1. Si5GeP6, freestanding sheet: revTPSS mixing enthalpy ΔH_mix with respect to GeP and SiP in the same 2D structure 5.145 meV atom⁻¹